Task: estimate the HSE06 result for Ge substituting for Ga (next to 5 Ga, 1 Sn and 6 Ti) in Ti4Ga5Sn (P4/m) (1 in 15) (remark: doubtful: it includes the strain energy of another functional's geometry).
Answer: substitution energy 0.2 eV

Q: What does PET-OMat-S (machine-learned potential) give for the point defect Pt_Rh in tetragonal YRh4Ge2 (P42/mnm, no. 136) (1 out of 16)?
A: The substitution energy is -0.1 eV.

Task: estimate the r2SCAN+SOC result for the point defect C_P (8-fold site) in triclinic La2Cu2P3 (P-1, no. 2) (1 out of 12) (remark: doubtful: it includes the strain energy of another functional's geometry).
Answer: substitution energy 3.3 eV

Task: estimate the HSE06 result for a Zn dopant on a B site in SrB2F8 (C2/m) (1 in 8) (remark: doubtful: it includes the strain energy of another functional's geometry).
Answer: substitution energy 7.0 eV

Task: estimate the r2SCAN+SOC result for the point defect Hg_Ga (next to 8 Ga and 4 La) in tetragonal LaScGa6 (P4/mmm, no. 123) (1 out of 24).
Answer: substitution energy 0.2 eV

Q: What does PBEsol give for the point defect Mo_W (site 4 of 4) in tetragonal NbW7 (P4/mmm, no. 123) (1 out of 28)?
A: The substitution energy is 0.0 eV.

Q: What does PBEsol give for the point defect Se_I (3-fold site) in monoclinic Rb2NbBr2I4 (C2/m, no. 12) (1 out of 16)?
A: The substitution energy is 0.2 eV.

Task: estimate the r2SCAN+rVV10 result for the point defect Mg_Bi (next to 6 Te) in trigonal Bi2Sb4Se3Te6 (P3m1, no. 156) (1 out of 6).
Answer: substitution energy -1.0 eV

Task: estimate the PBEsol result for the point defect Sr_Ba (18-fold site) in hexagonal Ba3Ga5 (P63/mmc, no. 194) (1 out of 12).
Answer: substitution energy 0.3 eV

Q: What does HSE06 give for the point defect Hg_In (next to 1 As and 5 Sb) in monoclinic In7As3Sb4 (C2/m, no. 12) (1 out of 21)?
A: The substitution energy is 0.4 eV.

Q: What does PBEsol give for the point defect Sn_As (next to 4 In) in orthorhombic In3AlAs2Sb2 (Pmm2, no. 25) (1 out of 8)?
A: The substitution energy is 1.1 eV.

Task: estimate the SevenNet-0 (machine-learned potential) result for As substituting for Te (site 2 of 3) in Mg3Cd2ZnTe6 (P-4m2) (1 in 24).
Answer: substitution energy 1.0 eV

Task: estimate the TM result for the point defect I_At (site 3 of 3) in monoclinic TaAt4 (C2/m, no. 12) (1 out of 24) (remark: doubtful: it includes the strain energy of another functional's geometry).
Answer: substitution energy -0.3 eV

Task: estimate the HSE06 result for the point defect O_N in tetragonal LaNiN (P42/mmc, no. 131) (1 out of 8).
Answer: substitution energy -2.5 eV

Q: What does MS1 give for Br substituting for Cl in a sheet of SbSeCl (1 in 12) (remark: doubtful: it includes the strain energy of another functional's geometry)?
A: The substitution energy is 0.2 eV.

Task: estimate the PBEsol result for the point defect Bi_Ti (6-fold site) in Ti3AlN2 MAX phase (1 out of 24).
Answer: substitution energy 10.0 eV

Task: estimate the SevenNet-0 (machine-learned potential) result for the point defect Zr_La in orthorhombic LaO2 (Immm, no. 71) (1 out of 10).
Answer: substitution energy -0.4 eV

Q: What does r2SCAN+rVV10 give for the point defect Cl_O in rhombohedral Y3ScO (R-3m, no. 166) (1 out of 7) (remark: doubtful: it includes the strain energy of another functional's geometry)?
A: The substitution energy is 3.0 eV.

Task: estimate the PET-OMat-S (machine-learned potential) result for the point defect Pd_Ag in tetragonal AgInGa5 (P4/mmm, no. 123) (1 out of 8) (remark: doubtful: it relaxed to a cell whose proportions differ from the given one's by over 8%).
Answer: substitution energy -1.1 eV

Q: What does PBEsol give for the point defect Bi_Sn in tetragonal Au3SnSb2 (I4/mmm, no. 139) (1 out of 5)?
A: The substitution energy is 0.3 eV.

Q: What does r2SCAN give for the point defect Ag_Ti in cubic TiMoMn4 (F-43m, no. 216) (1 out of 4)?
A: The substitution energy is 1.9 eV.

Q: What does PET-OMat-S (machine-learned potential) give for the point defect S_N (site 2 of 2) in monoclinic ScTi5N6 (C2/m, no. 12) (1 out of 24)?
A: The substitution energy is 2.5 eV.

Q: What does LDA give for Zn substituting for In (site 2 of 5) in In5Al2P7 (P1) (1 in 10) (remark: doubtful: it includes the strain energy of another functional's geometry)?
A: The substitution energy is 0.6 eV.

Q: What does LDA give for the point defect Sb_Te in trigonal Sr2TeI2 (P-3m1, no. 164) (1 out of 7) (remark: doubtful: it includes the strain energy of another functional's geometry)?
A: The substitution energy is 2.6 eV.